DFT results

Compound; Symmetry; Case; Method; Cubic forces at classical thermal displacements percent of harmonic; Four phonon percent of heat carrying phonons scattering; Tunnelling percent of conductivity
Bi1 Ca2 F1; No. 14; T = 300 K; r2SCAN+rVV10; 20; 13; 11
magnesium wolframate; No. 15; T = 300 K; r2SCAN+rVV10; 14; 9; 6